Computed values

| compound | space group | system | experimental value | method | remark | calculated electronic band gap [eV] |
|---|---|---|---|---|---|---|
| orthorhombic Ti2La2O7 | Cmc21, no. 36 | - | Ti2La2O7 (monoclinic perovskite, P21): band gap = 3.8 eV | GW (G₀W₀@r2SCAN) | - | 4.79 |
| GdHoCu2O4 | P-3m1 | - | - | HSE06 | 4f levels left out | 3.93 |
| BaCu2BS4 | I-42m | - | - | HSE06 | - | 0.00 |
| VNi3Se4 | P-42m | +2% biaxial strain in the (001) plane, other dimensions held | - | HSE06 | - | 0.00 |
| AcSr3Sb2N | Immm, no. 71 | - | - | HSE06 | - | 1.04 |
| rhombohedral BiI3 | - | - | band gap = 1.73 eV (trigonal layered, bulk) | B3LYP | it relaxed far from the starting structure | 3.57 |
| Ru2ZnSr6O12 | C2/m, no. 12 | - | - | HSE06 | - | 2.52 |
| AlNi2Ge | P4/mmm, no. 123 | - | - | r2SCAN+rVV10 | - | 0.00 |
| Sn2Cs4Te7 | C2/c, no. 15 | - | - | HSE06 | - | 1.94 |
| Sn3Rb2O7 | Pnma, no. 62 | - | - | HSE06 | - | 3.41 |
| MoCs2Br5I | I4mm, no. 107 | (001) in-plane biaxial strain of -0.75% | - | HSE06 | doubtful: the run may have ended in a false, metastable or unconverged electronic or spin state | 0.00 |
| yavapaiite-type BaGeP2O8 | C2/m, no. 12 | - | - | HSE06 | - | 6.63 |